First-principles data

According to HSE06, In on Cd's site next to a vacancy of Te in zinc-blende CdTe [F-43m] (remark: shallow levels aren't counted) has a highest stable charge of 3 e and a lowest stable charge of -1 e. At the HSE06 level, the Ti–C complex (Ti_Mo–C_S) in 2H-MoS2 [P6_3/mmc] (remark: shallow levels aren't counted) shows a highest stable charge of 0 e and a lowest stable charge of -2 e. According to HSE06, N on O's site next to N on O's site in rutile GeO2 [P42/mnm] (remark: the host may rearrange around N_O–N_O(+4); shallow levels aren't counted) has a highest stable charge of 4 e. At the HSE06 level, a Ti-for-Ga substitution (Ti_Ga) in β-Ga2O3 (remark: shallow levels aren't counted) shows a highest stable charge of 1 e and a lowest stable charge of 0 e. According to HSE06, Ta on Zr's site next to Y on Zr's site in monoclinic ZrO2 [P21/c] (remark: shallow levels aren't counted) has a highest stable charge of 1 e and a lowest stable charge of -1 e. At the HSE06 level, interstitial Cu in alpha-Al2O3 [R-3c] (remark: shallow levels aren't counted) shows a highest stable charge of 3 e. At the HSE06 level, Ge on C's site next to interstitial C in C [Fd-3m] (remark: shallow levels aren't counted) shows a highest stable charge of 1 e. At the HSE06 level, the F–C complex (F_i–C_Si) in quartz (SiO2) [P3_221] (remark: C_Si–F_i(+1) can rearrange into a lower defect; C_Si–F_i can rearrange into a lower defect; shallow levels aren't counted) shows a highest stable charge of 1 e. According to HSE06, the Sc–F complex (Sc_Mg–F_O) in periclase (MgO) (remark: shallow levels aren't counted) has a highest stable charge of 2 e and a lowest stable charge of 0 e. At the HSE06 level, Li on Al's site next to Li on Al's site in wurtzite AlN [P63mc] (remark: the host may rearrange around Li_Al–Li_Al(0); Li_Al–Li_Al can rearrange into a lower defect; shallow levels aren't counted) shows a highest stable charge of 0 e. According to HSE06, Mg on In's site next to Ti on In's site in bixbyite In2O3 [Ia-3] (remark: the host may rearrange around Mg_In–Ti_In(+2); shallow levels aren't counted) has a highest stable charge of 2 e. At the HSE06 level, the H–P complex (H_i–P_Si) in ZrSiO4 [I4_1/amd] (remark: shallow levels aren't counted) shows a highest stable charge of 2 e and a lowest stable charge of -2 e. According to HSE06, the Sc–F complex (Sc_Hf–F_O) in HfZrO4 [Pc] (ordered alloy structure) (remark: shallow levels aren't counted) has a highest stable charge of 1 e and a lowest stable charge of -2 e. At the HSE06 level, a H interstitial defect (H_i) in zincblende GaSb (remark: shallow levels aren't counted) shows a highest stable charge of 1 e. At the HSE06 level, the vacancy–Al complex (V_Ga–Al_Ga) in alpha-GaN (remark: shallow levels aren't counted) shows a highest stable charge of 1 e and a lowest stable charge of -3 e. At the HSE06 level, the Se–S complex (Se_As–S_As) in zincblende GaAs (remark: shallow levels aren't counted) shows a highest stable charge of 2 e. At the HSE06 level, the Ge–Be complex (Ge_Si–Be_Si) in 4H-SiC [P6_3mc] (remark: shallow levels aren't counted) shows a highest stable charge of 0 e and a lowest stable charge of -2 e. According to HSE06, the Be–Be complex (Be_In–Be_In) in ZB InP (remark: the host may rearrange around Be_In–Be_In(0); shallow levels aren't counted) has a highest stable charge of 0 e.